r²SCAN run on KNa2TaSe4 (space group I-42m) finished: cell volume = 493.6 Å³, number of atoms in the cell = 16, volume per atom = 30.85 Å³
optPBE-vdW run on Hf2RhZn (space group Fm-3m) finished: unit cell volume (Z = 4) = 287.0 Å³, volume per atom = 17.94 Å³
r2SCAN+rVV10 run on Fe3CoGe2 (space group P3m1) finished: volume of the unit cell = 72.06 Å³, number of atoms in the cell = 6, volume per atom = 12.01 Å³
r²SCAN run on Cu9Cd3SnAs3S13 (space group R3) finished: unit cell volume (hexagonal axes) = 1720 Å³, number of atoms in the cell = 87
r²SCAN run on Na23Ba6B30 (space group Pmmm) finished: unit cell volume (Z = 1) = 1334 Å³
r²SCAN run on GeTc2O6 (space group P-31m) finished: volume of the unit cell = 89.01 Å³, number of formula units Z = 1
PET-OMat-S (machine-learned potential) run on Sr2FeCuP2 (space group P-6m2) (remark: not the ground state) finished: conventional cell volume (6 atoms) = 125.9 Å³
HSE06 run on BaZnO2 (space group P3221) finished: conventional cell volume (12 atoms) = 201.8 Å³